{"compound": "YPt3As", "space_group": "I4mm", "method": "r2SCAN meta-GGA", "volume of the conventional unit cell (Z = 2) [Å³]": 182.7}
{"compound": "NaRb3H4", "space_group": "Pmmm", "method": "DFT (PBE)", "conventional cell volume [Å³]": 195.0, "number of formula units Z": 1, "volume per atom [Å³]": 24.37}
{"compound": "FeBi2F8", "space_group": "C2/m", "method": "PET-OMat-S (machine-learned potential)", "cell volume V (Z = 2) [Å³]": 334.1}
{"compound": "EuGe2-type SrGe2", "method": "HSE06+D3", "volume of the unit cell [Å³]": 72.21, "number of formula units Z": 1}
{"compound": "Pb4O3I2", "space_group": "C222", "method": "DFT (PBE)", "unit cell volume [Å³]": 484.2, "number of formula units Z": 2}
{"compound": "Ga2PAs", "space_group": "P3m1", "method": "GFN1-xTB (tight binding)", "cell volume V [Å³]": 278.2, "number of atoms in the cell": 12}
{"compound": "Eu2CoRu3Si4", "space_group": "C222", "method": "r2SCAN meta-GGA", "unit cell volume [Å³]": 337.7, "number of atoms in the cell": 20, "volume per atom [Å³]": 16.89}
{"compound": "β-TaNO", "space_group": "P21/c", "method": "r²SCAN-L", "cell volume V [Å³]": 129.2, "number of formula units Z": 4}